We ran DFT (LDA) on chalcopyrite CuGaS2 and found that its formation energy from the elements is -0.7 eV/atom.
We ran r²SCAN+rVV10 on monoclinic Ba2VSe4 (barium vanadium selenide) (P21/m, monoclinic) and found that its formation energy from the elements is -1.7 eV/atom.
We ran r²SCAN+rVV10 on monoclinic AlGa2LiMg6Te9 (Cm, monoclinic) and found that its formation energy from the elements is -0.8 eV/atom.
When monoclinic Se2TeZn3 (Cc, monoclinic) is calculated with r²SCAN+rVV10, the formation energy from the elements is -0.7 eV/atom.
When GdScO3 (Pnma) is calculated with DFT (r2SCAN), the formation energy from the elements is -3.8 eV/atom.
When MnSnSbO6 (C2/c) is calculated with r²SCAN+U, the formation energy from the elements is -1.7 eV/atom.
When tetragonal Hf2Ni2Rh4C (hafnium nickel rhodium carbide) (I4/mmm, tetragonal) is calculated with DFT (r2SCAN), the formation energy from the elements is -0.7 eV/atom.
When monoclinic YAlSe3 (yttrium aluminum selenide) (Pm, monoclinic) is calculated with r²SCAN+rVV10, the formation energy from the elements is -1.5 eV/atom.
When monoclinic Al3As5In3Sb (Cm, monoclinic) is calculated with hybrid DFT (HSE06), the formation energy from the elements is -0.2 eV/atom.
When rhombohedral F6FrSe (R-3m, rhombohedral) is calculated with DFT (r2SCAN), the formation energy from the elements is -2.1 eV/atom.
We ran r²SCAN+rVV10 on tetragonal intermetallic La8CdSn5 (I-4, tetragonal) and found that its formation energy from the elements is -0.8 eV/atom.
Measurements on GaBr3 (phase not stated) find a formation enthalpy of -92.4 kcal/mol (298 K). When monoclinic GaBr3 (gallium bromide) (P21/c, monoclinic) is calculated with BEEF-vdW, with its ensemble's spread, the formation energy from the elements is -0.9 eV/atom.
We ran OFR2 on tetragonal intermetallic Ti2MoAu (P4/mmm, tetragonal) and found that its formation energy from the elements is -0.4 eV/atom.
We ran DFT (r2SCAN) on hexagonal intermetallic Y3Rh2PtSn3 (P-62m, hexagonal) and found that its formation energy from the elements is -1.0 eV/atom.
When trigonal HfPtSe2Te2 (P3m1, trigonal) is calculated with rev-vdW-DF2, the formation energy from the elements is -0.7 eV/atom.
We ran DFT (LDA) on hexagonal intermetallic Fe3Ru (P63/mmc, hexagonal) (remark: doubtful: it includes the strain energy of another functional's geometry) and found that its formation energy from the elements is -0.1 eV/atom.